compound; space group; case; functional; remark; formation enthalpy [eV]
C2 Si1 Ta1 Ti2; P-3m1; Si_C^× center (next to 3 Ta and 3 Ti), 48-atom host supercell, chemical potentials taken from the elemental phases; MS0; doubtful: it includes the strain energy of another functional's geometry; 4.13